Task: estimate the r2SCAN result for ZnAu<sub>4</sub>Ca<sub>2</sub>Si<sub>3</sub> (space group P-4m2).
Answer: incompressibility 100 GPa

Task: estimate the MACE-MPA-0 (machine-learned potential) result for Pt<sub>4</sub>Ir<sub>5</sub>CoGd<sub>2</sub> (space group Immm).
Answer: incompressibility 202 GPa

Q: What does HSE06 give for In<sub>4</sub>LaCa (space group Imm2)?
A: The incompressibility is 49 GPa.

Q: What does r2SCAN give for CaMg2ZnF8 (space group Cmmm)?
A: The incompressibility is 97 GPa.

Task: estimate the r2SCAN result for AuNb<sub>2</sub>C (space group R3m).
Answer: incompressibility 201 GPa

Q: What does r2SCAN give for K3SbO3 (space group P213)?
A: The incompressibility is 23 GPa.

Q: What does r²SCAN+rVV10 give for EuSnP (space group P4/nmm)?
A: The incompressibility is 54 GPa.

Q: What does SevenNet-l3i5 (machine-learned potential) give for CrSbF<sub>6</sub> (space group R-3)?
A: The incompressibility is 14 GPa.

Task: estimate the r2SCAN result for ordered AuIn<sub>1.5</sub>Ga<sub>0.5</sub> (space group P-4m2).
Answer: incompressibility 72 GPa

Q: What does r²SCAN+rVV10 give for CdCa<sub>2</sub>Sb<sub>2</sub> (space group Pnma)?
A: The incompressibility is 38 GPa.

Task: estimate the r2SCAN result for HfLu<sub>4</sub>O<sub>8</sub> (space group Cmcm).
Answer: incompressibility 137 GPa

Task: estimate the PBEsol result for Al<sub>2</sub>FeRu (space group Fm-3m).
Answer: incompressibility 198 GPa

Task: estimate the HSE06 result for CdZrN2 (space group P3m1).
Answer: incompressibility 178 GPa

Task: estimate the r2SCAN result for Ir<sub>4</sub>TiY<sub>2</sub>Ge<sub>3</sub> (space group P-4m2).
Answer: incompressibility 173 GPa

Q: What does r²SCAN+rVV10 give for HfY<sub>6</sub>N<sub>6</sub>F<sub>2</sub> (space group R-3m)?
A: The incompressibility is 143 GPa.

Q: What does PBEsol give for BiLaRb<sub>2</sub>Te<sub>3</sub>S (space group Pm)?
A: The incompressibility is 28 GPa.

Task: estimate the r²SCAN+rVV10 result for AgV4Te8 (space group F-43m).
Answer: incompressibility 52 GPa

Q: What does MACE-MPA-0 (machine-learned potential) give for ZrTaAg8 (space group Cmmm)?
A: The incompressibility is 94 GPa.

Q: What does r2SCAN give for Ni<sub>8</sub>Ge<sub>2</sub>B<sub>3</sub> (space group Pmmn)?
A: The incompressibility is 217 GPa.

Task: estimate the r2SCAN result for In<sub>6</sub>TiSc<sub>5</sub> (space group Immm).
Answer: incompressibility 75 GPa

Q: What does r2SCAN give for RhHf<sub>3</sub>O (space group Cmcm)?
A: The incompressibility is 181 GPa.

Q: What does r²SCAN+rVV10 give for SnLa<sub>8</sub>Sb<sub>5</sub> (space group I-4)?
A: The incompressibility is 58 GPa.

Q: What does r2SCAN give for GaRu<sub>2</sub>Sc<sub>8</sub> (space group Imm2)?
A: The incompressibility is 84 GPa.

Task: estimate the PBEsol result for RuNbZr<sub>2</sub>N<sub>4</sub> (space group Pmm2).
Answer: incompressibility 234 GPa

Q: What does r²SCAN+rVV10 give for thallium lead trichloride (space group Pnma)?
A: The incompressibility is 21 GPa.

Task: estimate the r²SCAN+U result for Mn<sub>2</sub>K<sub>2</sub>O<sub>3</sub> (space group P2<sub>1</sub>/c).
Answer: incompressibility 68 GPa

Task: estimate the PET-MAD-S 1.6 (machine-learned potential) result for ZrCu<sub>2</sub>BeS<sub>4</sub> (space group P1).
Answer: incompressibility 85 GPa

Task: estimate the r2SCAN result for Y3SeS2 (space group P-3m1).
Answer: incompressibility 94 GPa

Task: estimate the r2SCAN result for Au<sub>2</sub>RhCa<sub>6</sub> (space group P-62m).
Answer: incompressibility 42 GPa

Q: What does r²SCAN+rVV10 give for BeGeAsP (space group Cc)?
A: The incompressibility is 86 GPa.

Q: What does r²SCAN+rVV10 give for Al<sub>2</sub>HgMg<sub>4</sub>Te<sub>4</sub>Se<sub>4</sub> (space group I-4m2)?
A: The incompressibility is 35 GPa.

Q: What does r2SCAN give for Mg<sub>9</sub>CaSr<sub>2</sub> (space group R-3m)?
A: The incompressibility is 30 GPa.